Computed values

With DFT (r2SCAN), we obtain for Ca2Pd3Pt3Al4 in Cmmm a conventional cell volume of 423.9 Å³ and a number of atoms in the cell of 24.

With DFT-PBEsol, we obtain for tetragonal Pd-Zn-Al compound Pd4Zn3Al in I4/mmm, #139 a unit cell volume of 220.7 Å³, a number of atoms in the cell of 16 and a volume per atom of 13.79 Å³.

Calculations on tetragonal Ca-Sn compound Ca8Sn in I4/mmm, #139 with DFT (r2SCAN) yield a volume of the unit cell of 673.9 Å³, a number of atoms in the cell of 18 and a volume per atom of 37.44 Å³.

With PBE+D3(BJ), we obtain for rhombohedral platinum telluride (PtTe) in R-3m, #166 a unit cell volume (hexagonal axes) of 266.1 Å³, a number of atoms in the cell of 12 and a volume per atom of 22.18 Å³.

Calculations on La2Au6Al in P-3m1 with DFT-PBEsol yield a cell volume V of 188.5 Å³ and a number of formula units Z of 1.

With r²SCAN+rVV10, we obtain for SrSiN2 in P21/c a cell volume V of 218.1 Å³ and a number of atoms in the cell of 16.

Calculations on monoclinic scandium cobalt hydride (ScCoH6) in C2/m, #12 with DFT (r2SCAN) yield a unit cell volume (Z = 4) of 208.6 Å³.

Calculations on orthorhombic lithium cobalt oxide (Li3CoO4) in Cmmm, #65 with OFR2 (remark: not the ground state) yield a volume of the conventional unit cell (Z = 2) of 126.3 Å³.

Calculations on trigonal Sn4Si3C in P3m1, #156 with hybrid DFT (HSE06) yield a unit-cell volume (8 atoms) of 193.6 Å³.

Calculations on Ga2Sn2Bi in P4/mbm with PET-OMat-S (machine-learned potential) yield a cell volume V of 260.2 Å³ and a number of atoms in the cell of 10.

Calculations on CuPt-type CuGaS2 with SevenNet-0 (machine-learned potential) yield a unit-cell volume (hexagonal axes) of 232.8 Å³ and a number of formula units Z of 3.

With DFT-PBEsol, we obtain for orthorhombic ordered Sc2In0.5Ga0.5 in Amm2, #38 a cell volume of 252.8 Å³ and a number of atoms in the cell of 12.

With DFT (r2SCAN), we obtain for tetragonal chromium molybdenum oxide (CrMoO4) in I41md, #109 a unit-cell volume of 253.2 Å³, a number of formula units Z of 4 and a volume per atom of 10.55 Å³.

With r²SCAN+rVV10, we obtain for Tl16Hg7WTe16 in Cm a unit cell volume of 2664 Å³ and a number of atoms in the cell of 80.

With DFT (r2SCAN), we obtain for triclinic Ba(PF6)F in P-1, #2 a unit cell volume of 241.9 Å³ and a number of formula units Z of 2.

Calculations on monoclinic Bi4Te4SeS in P2/m, #10 with HSE06+D3 yield a unit cell volume (10 atoms) of 320.6 Å³.

With optPBE-vdW, we obtain for hexagonal Hf-Pd-Ni-Al compound HfPdNiAl in P63mc, #186 a unit cell volume (8 atoms) of 127.5 Å³.

With HSE06+D3, we obtain for C14 LaOs2 a cell volume (Z = 4) of 218.8 Å³ and a volume per atom of 18.23 Å³.

With DFT-PBEsol, we obtain for rock-salt CsBr in Fm-3m a conventional cell volume of 373.5 Å³, a number of atoms in the cell of 8 and a volume per atom of 46.68 Å³.

With PET-OMat-S (machine-learned potential), we obtain for rhombohedral ordered GeSe0.5Te0.5 in R-3m, #166 a volume of the conventional unit cell (hexagonal axes) of 298.5 Å³ and a number of atoms in the cell of 12.

With DFT (LDA), we obtain for trigonal ordered In0.25Ga0.75Te in P3m1, #156 a conventional cell volume (8 atoms) of 239.2 Å³ and a volume per atom of 29.90 Å³.

With DFT (r2SCAN), we obtain for orthorhombic HgCd2SSe2 in Imm2, #44 a cell volume of 334.5 Å³, a number of atoms in the cell of 12 and a volume per atom of 27.88 Å³.

Calculations on trigonal ordered CdS0.5Se0.5 in P3m1, #156 with DFT (LDA) yield a unit cell volume of 102.6 Å³ and a number of atoms in the cell of 4.

Calculations on CsKTeCl4I2 in I-4m2 with DFT-PBEsol yield a cell volume of 625.5 Å³ and a number of atoms in the cell of 18.